Calculated properties

hexagonal GaInTa4C2 in P-6m2, no. 187
functional: r²SCAN
energy above the convex hull: 32 meV atom⁻¹
cohesive energy: 7.06 eV per atom
N(E_F): 0.39 per eV per atom
band-structure Sommerfeld coefficient γ_band: 7.44 mJ/(mol K²)
volumetric mass density: 13.05 g cm⁻³
formation energy with SOC: -0.521 eV per atom

monoclinic Yb3LaS6 in P21/m, no. 11
functional: r2SCAN+rVV10
energy above the convex hull: 56 meV atom⁻¹
cohesive energy: 5.14 eV per atom
N(E_F): 0.47 per eV per atom
band-structure Sommerfeld coefficient γ_band: 11.1 mJ/(mol K²)
volumetric mass density: 6.13 g cm⁻³
formation energy with SOC: -2.224 eV per atom

monoclinic ZnNb4 in C2/m, no. 12
functional: r²SCAN
energy above the convex hull: 100 meV atom⁻¹
cohesive energy: 5.42 eV per atom
N(E_F): 0.96 per eV per atom
band-structure Sommerfeld coefficient γ_band: 11.30 mJ/(mol K²)
volumetric mass density: 8.35 g cm⁻³

SrAu6Al3 in P1
functional: r²SCAN
energy above the convex hull: 74 meV atom⁻¹
cohesive energy: 3.77 eV per atom
N(E_F): 0.30 per eV per atom
band-structure Sommerfeld coefficient γ_band: 7.0 mJ/(mol K²)
volumetric mass density: 11.08 g cm⁻³
formation energy with SOC: -0.473 eV per atom